| Crystal | Space group | Case | Theory | Result |
|---|---|---|---|---|
| Gd2OSe2 | Pnma, #62 | absolute temperature 300 K | r2SCAN meta-GGA | median vg of heat-carrying phonons along the direction of lowest κ 1.4 km/s; median lifetime of heat-carrying phonons along the direction of lowest thermal conductivity 25 ps |
| TiOCl | Pmmn, #59 | absolute temperature 300 K | r²SCAN+U+rVV10 | median vg of heat-carrying phonons along the direction of lowest κ 1.8 km/s; median lifetime of heat-carrying phonons along the direction of lowest thermal conductivity 54 ps |
| K2MgSn2S6 | C2/m, #12 | absolute temperature 300 K | r²SCAN+rVV10 | median vg of heat-carrying phonons along the direction of lowest κ 1.7 km/s; median lifetime of heat-carrying phonons along the direction of lowest thermal conductivity 9.5 ps |
| ordered MoTe0.5Se1.5 | P3m1, #156 | absolute temperature 300 K | r²SCAN+rVV10 | median vg of heat-carrying phonons along the direction of lowest κ 1.4 km/s; median lifetime of heat-carrying phonons along the direction of lowest thermal conductivity 110 ps |
| SmB3O6 | C2/c | at 600 K | r2SCAN meta-GGA | median vg of heat-carrying phonons along the direction of lowest κ 2.2 km/s; median lifetime of heat-carrying phonons along the direction of lowest thermal conductivity 1.9 ps |
| SrAs2O6 | P6_3/mcm, #193 | absolute temperature 600 K | r2SCAN meta-GGA | median velocity of phonons carrying heat along the best-conducting direction 2.9 km/s; median lifetime of heat-carrying phonons along the direction of highest thermal conductivity 5.4 ps |
| KGe3As3 | Pnma, #62 | absolute temperature 600 K | r²SCAN+rVV10 | median vg of heat-carrying phonons along the direction of lowest κ 0.72 km/s; median lifetime of heat-carrying phonons along the direction of lowest thermal conductivity 7.1 ps |
| Ca6Co(CN2)2N3 | P2_12_12, #18 | absolute temperature 600 K | r2SCAN meta-GGA | median velocity of phonons carrying heat along the best-conducting direction 2.3 km/s |
| Sr2Ni2ZrS5 | C2/m, #12 | absolute temperature 300 K | r2SCAN meta-GGA | median vg of heat-carrying phonons along the direction of lowest κ 1.6 km/s; median lifetime of heat-carrying phonons along the direction of lowest thermal conductivity 7.0 ps |
| SrCu(SO4)2 | P-1, #2 | absolute temperature 300 K | r2SCAN meta-GGA | median vg of heat-carrying phonons along the direction of lowest κ 1.4 km/s; median lifetime of heat-carrying phonons along the direction of lowest thermal conductivity 1.9 ps |
| KPd2O3 | R-3m | at 600 K | r2SCAN meta-GGA | median velocity of phonons carrying heat along the best-conducting direction 2.3 km/s; median lifetime of heat-carrying phonons along the direction of highest thermal conductivity 4.4 ps |
| Sr2ZnZrS5 | Cmc2_1, #36 | absolute temperature 300 K | r2SCAN meta-GGA | median velocity of phonons carrying heat along the best-conducting direction 1.7 km/s; median lifetime of heat-carrying phonons along the direction of highest thermal conductivity 3.1 ps |
| AlIrBr6 | C2 | at 600 K | r²SCAN+rVV10 | median velocity of phonons carrying heat along the best-conducting direction 1.6 km/s; median lifetime of heat-carrying phonons along the direction of highest thermal conductivity 10 ps |
| Cd2GeP4 | Pnma, #62 | absolute temperature 300 K | r2SCAN meta-GGA | median vg of heat-carrying phonons along the direction of lowest κ 1.6 km/s; median lifetime of heat-carrying phonons along the direction of lowest thermal conductivity 69 ps |
| GeS | P63mc | at 600 K | r²SCAN+rVV10 | median vg of heat-carrying phonons along the direction of lowest κ 1.4 km/s; median lifetime of heat-carrying phonons along the direction of lowest thermal conductivity 1.4 ps |
| BaNi2V2O8 | R-3, #148 | absolute temperature 600 K | r²SCAN+U | median velocity of phonons carrying heat along the best-conducting direction 2.1 km/s; median lifetime of heat-carrying phonons along the direction of highest thermal conductivity 2.7 ps |